First-principles data

| formula | space group | theory | energy above hull (E_hull) [meV/atom] | cohesive energy per atom [eV/atom] | DOS(E_F) [per eV per atom] | unrenormalized Sommerfeld coefficient γ_0 [mJ/(mol K²)] | density [g/cm3] |
|---|---|---|---|---|---|---|---|
| BaPdCuAl5 | Imm2 | r2SCAN | 0.0 | 3.97 | 0.29 | 5.36 | 4.76 |